DFT results

1. Rb2TlAs (Amm2): r²SCAN computed electronic band gap 0.44 eV
2. AlSi4C4N (P3m1): HSE computed electronic band gap 2.43 eV